Computed values

At the r2SCAN meta-GGA level, Al3BaSi (I4mm) shows a states at the Fermi level per eV per atom of its element (Ba 5d) of 0.41, a states at the Fermi level per eV per atom of its element (Al 3p) of 0.19 and a states at the Fermi level per eV per atom of its element (Si 3p) of 0.20. At the r2SCAN meta-GGA level, Ru6Sc5Sb (Immm) shows a states at the Fermi level per eV per atom of its element (Sc 3d) of 0.25, a states at the Fermi level per eV per atom of its element (Ru 4d) of 0.49, a states at the Fermi level per eV per atom of its element (Sb 5s) of 0.030 and a states at the Fermi level per eV per atom of its element (Sb 5p) of 0.23. At the r2SCAN meta-GGA level, Sr2Mg4AgAu3 (P-4m2) shows a states at the Fermi level per eV per atom of its element (Sr 4d) of 0.68, a states at the Fermi level per eV per atom of its element (Ag 4d) of 0.025 and a states at the Fermi level per eV per atom of its element (Au 5d) of 0.041. At the r2SCAN meta-GGA level, ScFe4B (P6/mmm) shows a states at the Fermi level per eV per atom of its element (Sc 3d) of 0.29, a states at the Fermi level per eV per atom of its element (Fe 3d) of 0.36 and a states at the Fermi level per eV per atom of its element (B 2p) of 0.19. According to r2SCAN meta-GGA, Ga4Rh2NiSr (R-3m) has a states at the Fermi level per eV per atom of its element (Sr 4d) of 0.42, a states at the Fermi level per eV per atom of its element (Ni 3d) of 0.48, a states at the Fermi level per eV per atom of its element (Rh 4d) of 0.54, a states at the Fermi level per eV per atom of its element (Ga 4s) of 0.038 and a states at the Fermi level per eV per atom of its element (Ga 4p) of 0.30. According to r2SCAN meta-GGA, Sn2NiTi8 (Cm) has a states at the Fermi level per eV per atom of its element (Ti 3d) of 0.54, a states at the Fermi level per eV per atom of its element (Ni 3d) of 0.28, a states at the Fermi level per eV per atom of its element (Sn 5s) of 0.011 and a states at the Fermi level per eV per atom of its element (Sn 5p) of 0.090. According to r2SCAN meta-GGA, Sc2NiRh (P4/mmm) has a states at the Fermi level per eV per atom of its element (Sc 3d) of 0.40, a states at the Fermi level per eV per atom of its element (Ni 3d) of 0.53 and a states at the Fermi level per eV per atom of its element (Rh 4d) of 0.30. According to r2SCAN meta-GGA, V3Sc2Si4 (P21/c) has a states at the Fermi level per eV per atom of its element (Sc 3d) of 0.45, a states at the Fermi level per eV per atom of its element (V 3d) of 0.86 and a states at the Fermi level per eV per atom of its element (Si 3p) of 0.088. At the r2SCAN meta-GGA level, Al2ZnY2 (P4/mbm) shows a states at the Fermi level per eV per atom of its element (Y 4d) of 0.59, a states at the Fermi level per eV per atom of its element (Zn 3d) of 0.009 and a states at the Fermi level per eV per atom of its element (Al 3p) of 0.21. At the r2SCAN meta-GGA level, Y10Si3Se7 (C2/m) shows a states at the Fermi level per eV per atom of its element (Y 4d) of 0.53, a states at the Fermi level per eV per atom of its element (Si 3p) of 0.14 and a states at the Fermi level per eV per atom of its element (Se 4p) of 0.061. At the r2SCAN meta-GGA level, Ni13Er4C4 (Cmmm) shows a states at the Fermi level per eV per atom of its element (Er 5d) of 0.25, a states at the Fermi level per eV per atom of its element (Ni 3d) of 0.51 and a states at the Fermi level per eV per atom of its element (C 2p) of 0.23. According to r2SCAN meta-GGA, GaCaGe (Pnma) has a states at the Fermi level per eV per atom of its element (Ca 3d) of 0.21, a states at the Fermi level per eV per atom of its element (Ga 4s) of 0.12, a states at the Fermi level per eV per atom of its element (Ga 4p) of 0.19, a states at the Fermi level per eV per atom of its element (Ge 4s) of 0.048 and a states at the Fermi level per eV per atom of its element (Ge 4p) of 0.20. According to r2SCAN meta-GGA, YFeC2 (Cc) has a states at the Fermi level per eV per atom of its element (Y 4d) of 0.074, a states at the Fermi level per eV per atom of its element (Fe 3d) of 0.27 and a states at the Fermi level per eV per atom of its element (C 2p) of 0.035. According to r2SCAN meta-GGA, RuMgGe4 (I4/mcm) has a states at the Fermi level per eV per atom of its element (Ru 4d) of 0.20, a states at the Fermi level per eV per atom of its element (Ge 4s) of 0.039 and a states at the Fermi level per eV per atom of its element (Ge 4p) of 0.098. According to r2SCAN meta-GGA, AlSc3Ge2 (Immm) has a states at the Fermi level per eV per atom of its element (Sc 3d) of 0.92, a states at the Fermi level per eV per atom of its element (Al 3p) of 0.16, a states at the Fermi level per eV per atom of its element (Ge 4s) of 0.005 and a states at the Fermi level per eV per atom of its element (Ge 4p) of 0.11. At the r2SCAN meta-GGA level, Ba3Rh4Ge16 (I4/mmm) shows a states at the Fermi level per eV per atom of its element (Ba 5d) of 0.28, a states at the Fermi level per eV per atom of its element (Rh 4d) of 0.43, a states at the Fermi level per eV per atom of its element (Ge 4s) of 0.059 and a states at the Fermi level per eV per atom of its element (Ge 4p) of 0.42.